{"compound": "Pd₃Pt₂Au", "space_group": "P4/mmm", "method": "r2SCAN meta-GGA", "energy above hull [meV/atom]": 18, "cohesive energy [eV/atom]": 4.56, "states at Fermi level [per eV per atom]": 1.29, "unenhanced Sommerfeld coefficient [mJ/(mol K²)]": 18.24, "density [g/cm³]": 16.25, "formation energy with spin-orbit coupling [eV/atom]": -0.056}
{"compound": "HfRuB₄", "space_group": "Cmmm", "method": "r2SCAN meta-GGA", "energy above hull [meV/atom]": 79, "cohesive energy [eV/atom]": 6.85, "states at Fermi level [per eV per atom]": 0.23, "unenhanced Sommerfeld coefficient [mJ/(mol K²)]": 3.30, "density [g/cm³]": 9.52, "formation energy with spin-orbit coupling [eV/atom]": -0.609}
{"compound": "Cr2SbS2", "space_group": "P21/m", "method": "r2SCAN meta-GGA", "energy above hull [meV/atom]": 108, "cohesive energy [eV/atom]": 3.72, "states at Fermi level [per eV per atom]": 0.28, "unenhanced Sommerfeld coefficient [mJ/(mol K²)]": 3.30, "density [g/cm³]": 4.85, "formation energy with spin-orbit coupling [eV/atom]": -0.635}
{"compound": "Nb₂CSe₂", "space_group": "P-3m1", "method": "r2SCAN+rVV10", "energy above hull [meV/atom]": 9, "cohesive energy [eV/atom]": 6.26, "states at Fermi level [per eV per atom]": 0.19, "unenhanced Sommerfeld coefficient [mJ/(mol K²)]": 2.30, "density [g/cm³]": 6.80}
{"compound": "Rh₂Zn₂Al₇", "space_group": "C2/m", "method": "r2SCAN meta-GGA", "energy above hull [meV/atom]": 57, "cohesive energy [eV/atom]": 4.00, "states at Fermi level [per eV per atom]": 0.22, "unenhanced Sommerfeld coefficient [mJ/(mol K²)]": 5.7, "density [g/cm³]": 5.34}
{"compound": "Ca₄CrCo₂C₅", "space_group": "C2/m", "method": "r2SCAN meta-GGA", "energy above hull [meV/atom]": 108, "cohesive energy [eV/atom]": 5.03, "states at Fermi level [per eV per atom]": 0.34, "unenhanced Sommerfeld coefficient [mJ/(mol K²)]": 9.7, "density [g/cm³]": 3.34}
{"compound": "Cu₃Ag", "space_group": "Pmma", "method": "r2SCAN meta-GGA", "energy above hull [meV/atom]": 88, "cohesive energy [eV/atom]": 3.55, "states at Fermi level [per eV per atom]": 0.27, "unenhanced Sommerfeld coefficient [mJ/(mol K²)]": 2.56, "density [g/cm³]": 9.58}
{"compound": "Sr₈Mg", "space_group": "I4/mmm", "method": "r2SCAN meta-GGA", "energy above hull [meV/atom]": 37, "cohesive energy [eV/atom]": 1.77, "states at Fermi level [per eV per atom]": 0.78, "unenhanced Sommerfeld coefficient [mJ/(mol K²)]": 16.56, "density [g/cm³]": 2.59}
{"compound": "CaScAuZn", "space_group": "P4mm", "method": "r2SCAN meta-GGA", "energy above hull [meV/atom]": 46, "cohesive energy [eV/atom]": 3.34, "states at Fermi level [per eV per atom]": 0.57, "unenhanced Sommerfeld coefficient [mJ/(mol K²)]": 5.36, "density [g/cm³]": 6.78, "formation energy with spin-orbit coupling [eV/atom]": -0.602}
{"compound": "Pt₃CuAg₂", "space_group": "P-3m1", "method": "r2SCAN meta-GGA", "energy above hull [meV/atom]": 4, "cohesive energy [eV/atom]": 4.56, "states at Fermi level [per eV per atom]": 0.39, "unenhanced Sommerfeld coefficient [mJ/(mol K²)]": 5.46, "density [g/cm³]": 15.72, "formation energy with spin-orbit coupling [eV/atom]": -0.099}
{"compound": "V₄PtGa", "space_group": "Cmc2₁", "method": "r2SCAN meta-GGA", "energy above hull [meV/atom]": 99, "cohesive energy [eV/atom]": 4.88, "states at Fermi level [per eV per atom]": 0.65, "unenhanced Sommerfeld coefficient [mJ/(mol K²)]": 9.24, "density [g/cm³]": 9.45, "formation energy with spin-orbit coupling [eV/atom]": -0.346}
{"compound": "Hf4AlC2P", "space_group": "P-6m2", "method": "r2SCAN meta-GGA", "energy above hull [meV/atom]": 62, "cohesive energy [eV/atom]": 6.94, "states at Fermi level [per eV per atom]": 0.37, "unenhanced Sommerfeld coefficient [mJ/(mol K²)]": 6.96, "density [g/cm³]": 10.4, "formation energy with spin-orbit coupling [eV/atom]": -0.984}
{"compound": "Ti₄Mn₃Ru", "space_group": "P4/mmm", "method": "r2SCAN meta-GGA", "energy above hull [meV/atom]": 0.0, "cohesive energy [eV/atom]": 4.65, "states at Fermi level [per eV per atom]": 0.67, "unenhanced Sommerfeld coefficient [mJ/(mol K²)]": 12.56, "density [g/cm³]": 6.79}
{"compound": "PtCu₅Ga₂", "space_group": "Pbam", "method": "r2SCAN meta-GGA", "energy above hull [meV/atom]": 24, "cohesive energy [eV/atom]": 4.07, "states at Fermi level [per eV per atom]": 0.31, "unenhanced Sommerfeld coefficient [mJ/(mol K²)]": 5.84, "density [g/cm³]": 10.68, "formation energy with spin-orbit coupling [eV/atom]": -0.206}
{"compound": "D022 VNi₃", "space_group": "I4/mmm", "method": "r2SCAN meta-GGA", "energy above hull [meV/atom]": 0.0, "cohesive energy [eV/atom]": 4.88, "states at Fermi level [per eV per atom]": 0.55, "unenhanced Sommerfeld coefficient [mJ/(mol K²)]": 5.20, "density [g/cm³]": 8.68}
{"compound": "HfZrAuZn", "space_group": "Amm2", "method": "r2SCAN meta-GGA", "energy above hull [meV/atom]": 71, "cohesive energy [eV/atom]": 4.63, "states at Fermi level [per eV per atom]": 0.83, "unenhanced Sommerfeld coefficient [mJ/(mol K²)]": 7.84, "density [g/cm³]": 11.49, "formation energy with spin-orbit coupling [eV/atom]": -0.420}
{"compound": "Nb₈Pt", "space_group": "I4/mmm", "method": "r2SCAN meta-GGA", "energy above hull [meV/atom]": 16, "cohesive energy [eV/atom]": 6.56, "states at Fermi level [per eV per atom]": 0.78, "unenhanced Sommerfeld coefficient [mJ/(mol K²)]": 16.65, "density [g/cm³]": 9.81, "formation energy with spin-orbit coupling [eV/atom]": -0.209}
{"compound": "Y3Cu", "space_group": "Cmcm", "method": "r2SCAN meta-GGA", "energy above hull [meV/atom]": 32, "cohesive energy [eV/atom]": 4.15, "states at Fermi level [per eV per atom]": 0.82, "unenhanced Sommerfeld coefficient [mJ/(mol K²)]": 7.68, "density [g/cm³]": 4.95}
{"compound": "HoPd2Ge", "space_group": "Pnma", "method": "r2SCAN meta-GGA", "energy above hull [meV/atom]": 0.0, "states at Fermi level [per eV per atom]": 0.30, "unenhanced Sommerfeld coefficient [mJ/(mol K²)]": 2.88, "density [g/cm³]": 10.41}
{"compound": "YHg", "space_group": "Pm-3m", "method": "r2SCAN meta-GGA", "energy above hull [meV/atom]": 0.0, "cohesive energy [eV/atom]": 2.88, "states at Fermi level [per eV per atom]": 0.67, "unenhanced Sommerfeld coefficient [mJ/(mol K²)]": 3.18, "density [g/cm³]": 9.45, "formation energy with spin-orbit coupling [eV/atom]": -0.660}
{"compound": "Sc₂AuIn", "space_group": "Fm-3m", "method": "r2SCAN meta-GGA", "energy above hull [meV/atom]": 59, "cohesive energy [eV/atom]": 4.13, "states at Fermi level [per eV per atom]": 0.56, "unenhanced Sommerfeld coefficient [mJ/(mol K²)]": 5.28, "density [g/cm³]": 7.97, "formation energy with spin-orbit coupling [eV/atom]": -0.675}
{"compound": "In₂Ta₃S₆", "space_group": "R32", "method": "r2SCAN meta-GGA", "energy above hull [meV/atom]": 0.0, "cohesive energy [eV/atom]": 5.29, "states at Fermi level [per eV per atom]": 0.24, "unenhanced Sommerfeld coefficient [mJ/(mol K²)]": 6.3, "density [g/cm³]": 6.49, "formation energy with spin-orbit coupling [eV/atom]": -1.065}
{"compound": "Ni₉AlSn₂", "space_group": "P4/mmm", "method": "r2SCAN meta-GGA", "energy above hull [meV/atom]": 11, "cohesive energy [eV/atom]": 4.55, "states at Fermi level [per eV per atom]": 0.50, "unenhanced Sommerfeld coefficient [mJ/(mol K²)]": 14.0, "density [g/cm³]": 9.12, "formation energy with spin-orbit coupling [eV/atom]": -0.219}
{"compound": "ZrPt₃", "space_group": "P6₃/mmc", "method": "r2SCAN meta-GGA", "energy above hull [meV/atom]": 21, "cohesive energy [eV/atom]": 6.78, "states at Fermi level [per eV per atom]": 0.18, "unenhanced Sommerfeld coefficient [mJ/(mol K²)]": 1.68, "density [g/cm³]": 17.24, "formation energy with spin-orbit coupling [eV/atom]": -1.066}